First-principles data

At the hybrid DFT (HSE06) level, In2Ga2PAs3 [Cmm2] (P1 order with 67% unlike pairs) shows a ΔE relative to the Cmm2 configuration of 0.511 meV/atom.